{"formula": "W2Zr3", "sg": "I4/mmm, no. 139", "xc": "MACE-MPA-0 (machine-learned potential)", "volume of the conventional unit cell (10 atoms) [Å³]": 199.4}